Ni3PdPt2 in P3m1, No. 156 by DFT-HSE06 (remark: another spin order may be lower) → total magnetic moment per formula unit 4.18 μB
La3Y2Si5 in C2/m by DFT-r2SCAN → total magnetic moment per formula unit 0.22 μB
Ga4Y3GdO12 in Pm, No. 6 by DFT-r2SCAN (remark: another spin order may be lower) → total magnetic moment per formula unit 7.0 μB
RuSnIn14La16O48 in P-1, No. 2 by HSEsol → total magnetic moment per formula unit 0.00 μB
TiZrBa2S6 in I4, No. 79 by r2SCAN+rVV10 → total magnetic moment per formula unit 0.00 μB
AlMnH6 in R-3, No. 148 by HSE03 (remark: doubtful: it relaxed to a cell whose proportions differ from the given one's by over 8%; another spin order may be lower) → total magnetic moment per formula unit 4.0 μB
RhPt2Te4 in R-3m, No. 166 by r2SCAN+rVV10 → total magnetic moment per formula unit 0.00 μB
PbFeO3 in R-3, No. 148 by DFT-r2SCAN → total magnetic moment per formula unit 4.0 μB